Simulation summary

Compound, Functional, (V_compound − V_elements)/V_elements [%], Formation enthalpy ΔHf [eV/atom], Energy relative to the lowest-energy decomposition products [eV/atom]
AuPb3 (Pb → Sn substitution at 10 of 24 Pb sites), r2SCAN, -0.42, -0.0645, 0.0400
Ag5Zn8 (Zn → Al substitution at 3 of 16 Zn sites), r2SCAN, -0.699, -0.0166, 0.016